Calculated properties

Y4SnPTe2 (space group No. 10), P2/m order with 46% unlike pairs | r²SCAN+SOC | density of electronic states g(E) within roughly 0.4 eV on either side of the Fermi level 0.302 states/eV per atom
Ir2RhSe8 (space group No. 2) | SOGGA11 | density of electronic states g(E) within roughly 0.4 eV on either side of the Fermi level 0.345 states/eV per atom
MnFe5CoGe (space group No. 10) | hybrid DFT (HSE06) | density of electronic states g(E) within roughly 0.4 eV on either side of the Fermi level 0.383 states/eV per atom | spin polarization ratio near the Fermi energy -40.90 % | max. atomic spin moment ms 3.602 μB
La5B2N4O2 (space group No. 2), neutral point defect V_{B}, 26-atom cell | DFT (PBEsol) (remark: doubtful: it relaxed to a cell whose proportions differ from the given one's by over 8%) | density of electronic states g(E) within roughly 0.4 eV on either side of the Fermi level 0.235 states/eV per atom
Mg4PdAg2Sn (space group No. 12) | MGGAC | density of electronic states g(E) within roughly 0.4 eV on either side of the Fermi level 0.261 states/eV per atom
IrRu3 (space group No. 44) | HSEsol+SOC | density of electronic states g(E) within roughly 0.4 eV on either side of the Fermi level 0.628 states/eV per atom | enthalpy of mixing ΔH_mix with respect to pure P63/mmc ruthenium and P63/mmc iridium -74.38 meV/atom
Mg3YRhNi7 (space group R3m), Co substituting for Rh, 1 in 4 | DFT (PBEsol) | density of electronic states g(E) within roughly 0.4 eV on either side of the Fermi level 0.927 states/eV per atom | spin polarization ratio near the Fermi energy -5.17 % | total spin moment ms of the cell 2.451 μB | max. atomic spin moment ms 0.978 μB
CV2 (space group No. 164), point defect Ge_{C}, 1 in 9 | hybrid DFT (HSE06) | density of electronic states g(E) within roughly 0.4 eV on either side of the Fermi level 0.408 states/eV per atom
SnPtSSe3 (space group No. 156), neutral point defect H_{i}, 24-atom cell | r²SCAN+rVV10 | density of electronic states g(E) within roughly 0.4 eV on either side of the Fermi level 0.264 states/eV per atom
La3Y2LuSb3P3 (space group No. 8) | DFT (r2SCAN) | density of electronic states g(E) within roughly 0.4 eV on either side of the Fermi level 0.141 states/eV per atom
Zr5C4O (space group No. 12) | DFT (r2SCAN) | density of electronic states g(E) within roughly 0.4 eV on either side of the Fermi level 0.285 states/eV per atom
Ag3Cd2BiO6 (space group No. 12) | DFT (LDA) | density of electronic states g(E) within roughly 0.4 eV on either side of the Fermi level 0.254 states/eV per atom
Ta3W2Mo (space group No. 123) | WC | density of electronic states g(E) within roughly 0.4 eV on either side of the Fermi level 0.764 states/eV per atom
monteponite (cadmium oxide) | DFT (LDA) | density of electronic states g(E) within roughly 0.4 eV on either side of the Fermi level 0.304 states/eV per atom
Nb3Ru4Ga (space group R-3m) | optPBE-vdW | density of electronic states g(E) within roughly 0.4 eV on either side of the Fermi level 0.898 states/eV per atom
Ta3B4 (space group No. 71) | N12 | density of electronic states g(E) within roughly 0.4 eV on either side of the Fermi level 0.280 states/eV per atom
Hf3VS2Se6 (space group P3m1) | DFT (LDA) | density of electronic states g(E) within roughly 0.4 eV on either side of the Fermi level 0.325 states/eV per atom | spin polarization ratio near the Fermi energy 60.64 % | max. atomic spin moment ms 1.197 μB
Cr2Ru3Rh3Zn4 (space group No. 47), 1 + 1 superlattice | DFT (PBEsol) | density of electronic states g(E) within roughly 0.4 eV on either side of the Fermi level 0.917 states/eV per atom | spin polarization ratio near the Fermi energy 18.18 % | max. atomic spin moment ms 1.204 μB
TiRu4Al3 (space group No. 139) | HSE12 | density of electronic states g(E) within roughly 0.4 eV on either side of the Fermi level 0.489 states/eV per atom
Mo2WPt6Cu3 (space group Cmmm), +2% biaxial strain in the (001) plane | DFT (r2SCAN) | density of electronic states g(E) within roughly 0.4 eV on either side of the Fermi level 0.530 states/eV per atom | strain-induced change in total energy 9.582 meV/atom | mean in-plane normal stress in the tension-positive convention 4.913 GPa
Zr4S2Se5Te (space group No. 156) | r²SCAN+D3(BJ) | density of electronic states g(E) within roughly 0.4 eV on either side of the Fermi level 0.200 states/eV per atom
Mg2PdAu6 (space group No. 12) | DFT (r2SCAN) | density of electronic states g(E) within roughly 0.4 eV on either side of the Fermi level 0.276 states/eV per atom
Ca2FeIr4Ge3 (space group No. 115), neutral point defect Ca_{i}, 30-atom cell | DFT (PBEsol) (remark: not the ground state) | density of electronic states g(E) within roughly 0.4 eV on either side of the Fermi level 0.516 states/eV per atom | spin polarization ratio near the Fermi energy -19.02 % | total spin moment ms of the cell 7.945 μB | max. atomic spin moment ms 2.575 μB
LaYH4 (space group P4/mmm), 1 + 1 superlattice | DFT (r2SCAN) | density of electronic states g(E) within roughly 0.4 eV on either side of the Fermi level 0.266 states/eV per atom | free-carrier plasma energy averaged over all directions 3.986 eV | unscreened plasma energy in the basal plane 3.962 eV | Drude plasma frequency for light polarized along c 4.033 eV | ⟨ρλ⟩ (orientational average) 17.46 10⁻¹⁶ Ω m² | ρλ perpendicular to the c-axis 17.25 10⁻¹⁶ Ω m²